DFT results

* Be₂Si₂P₃As in C2: PET-OMAD-S (machine-learned potential) minimum optical phonon frequency ω_min at the Γ point (imaginary modes negative) 147.4 1/cm, average linear CTE at room temperature 3.946 ppm/°C, overall Grueneisen parameter (T = 300 K) 0.563, C_p(300 K) 154.32 J/(mol K), absolute entropy at 298.15 K 149.44 J/(mol K)